DFT results

SbNbO4 (P-1) | DFT-PBEsol (remark: doubtful: it relaxed to a cell whose proportions differ from the given one's by over 8%) | volume of the conventional unit cell (Z = 4): 325.8 Å³
triclinic AgGeF<sub>6</sub> (P-1) | r²SCAN+rVV10 | volume of the conventional unit cell: 99.44 Å³ | number of formula units Z: 1 | volume per atom: 12.43 Å³
tetragonal PbGeTi<sub>2</sub>O<sub>6</sub> (I4mm) | DFT-PBE | volume of the conventional unit cell (20 atoms): 279.3 Å³
trigonal Sn<sub>2</sub>AuPd (P-3m1) | DFT-PBEsol | volume of the conventional unit cell: 83.69 Å³ | number of atoms in the cell: 4
rhombohedral CuSr<sub>2</sub>Ge (R3m) | DFT (LDA) | volume of the conventional unit cell (hexagonal axes): 364.8 Å³ | number of formula units Z: 3
orthorhombic AlCd<sub>2</sub>AgSe<sub>4</sub> (Pmn2<sub>1</sub>) | DFT-r2SCAN | volume of the conventional unit cell (Z = 2): 427.7 Å³
orthorhombic Mo<sub>2</sub>WNb (Immm) | DFT-r2SCAN | volume of the conventional unit cell: 129.8 Å³ | number of formula units Z: 2
CuAu-ordered InGaSb2 (P-4m2) | DFT (LDA) | volume of the conventional unit cell: 122.9 Å³ | number of formula units Z: 1
CaF2-type CoSi<sub>2</sub> | DFT-PBEsol | volume of the conventional unit cell (Z = 4): 150.0 Å³ | volume per atom: 12.50 Å³
tetragonal Mg<sub>3</sub>CdS<sub>4</sub> (I-42m) | PET-MAD-S 1.6+D3(BJ) (machine-learned potential) | volume of the conventional unit cell: 367.1 Å³ | number of formula units Z: 2
rhombohedral ordered Sc<sub>0.25</sub>In<sub>0.5</sub>Al<sub>0.25</sub>N (R3m) | DFT (LDA) | volume of the conventional unit cell (hexagonal axes): 263.6 Å³ | number of atoms in the cell: 24
orthorhombic In<sub>2</sub>GeS (Pna2<sub>1</sub>) | DFT-HSE06 | volume of the conventional unit cell: 445.6 Å³ | number of formula units Z: 4